Computed values

compound; space group; method; real part ε_1 of the complex permittivity for 633 nm light; ε″(633 nm)
La2IrZn5; Cmcm; r²SCAN; -8.5; 17
Ca5Sn3; I4/mcm; r²SCAN; 16; 23
Nb2Zn3Ga3; Pmmm; r²SCAN; 7.7; 15
Fe6GaGe; P4/mmm; r²SCAN; 0.58; 18